r²SCAN shifted to the HSE06 gap run on K2TaF6 (P42/mnm) finished: n⊥c (λ = 589 nm) = 1.41, refractive index nc at 589 nm = 1.43
DFT-r2SCAN run on chalcopyrite magnesium silicon phosphide, +0.75% shear strain between [100] and [001] finished: ⟨dNN⟩ = 2.324 Å, minimum first-shell distance around Si = 2.251 Å, distance from Si to its farthest first-shell neighbor = 2.256 Å
DFT-r2SCAN run on RbGd2F7 (Cmmm) finished: shear modulus μ = 18.8 GPa, Young's modulus = 50.6 GPa, ν = 0.35, ρ_calc = 4.88 g/cm3, bulk modulus (K) = 53.5 GPa, A^U = 8.7
DFT-r2SCAN run on Ca2PtIrO6 (C2/m) finished: pressure coefficient of the band gap dE_g/dP = -1.9 meV/GPa, calculated V(dE_g/dV) = 0.33 eV, calculated logarithmic volume derivative of the minimum direct bandgap = 0.25 eV, volume dependence of the magnetic moment, ∂ln m/∂ln V = 0.25, bulk modulus (K) = 173 GPa